Formula; Space group; Functional; Result
AuSnPSe3; P-1; r2SCAN+rVV10; "Se 4p electron count per atom (filled states) 4.4; Se 4p-band center vs. VBM (occupied states) -3.34 eV"
Ni2AuIn; No. 225; r²SCAN; "Ni 3d electron count per atom (filled states) 9.0; centre of gravity of the occupied Ni 3d states with respect to the Fermi energy -1.39 eV; Au 5d electron count per atom (filled states) 9.6; centre of gravity of the occupied Au 5d states with respect to the Fermi energy -5.06 eV; In 5s electron count per atom (filled states) 1.3; centre of gravity of the occupied In 5s states with respect to the Fermi energy -6.58 eV"
Y3MgAgAu2Cd2; No. 38; r²SCAN; "Y 4d electron count per atom (filled states) 2.3; centre of gravity of the occupied Y 4d states with respect to the Fermi energy -2.08 eV; Ag 4d electron count per atom (filled states) 9.8; centre of gravity of the occupied Ag 4d states with respect to the Fermi energy -5.28 eV; Au 5d electron count per atom (filled states) 9.6; centre of gravity of the occupied Au 5d states with respect to the Fermi energy -5.10 eV"
Ca3In; No. 194; r²SCAN; "In 5s electron count per atom (filled states) 1.7; centre of gravity of the occupied In 5s states with respect to the Fermi energy -4.91 eV; In 5p electron count per atom (filled states) 3.9; centre of gravity of the occupied In 5p states with respect to the Fermi energy -0.88 eV"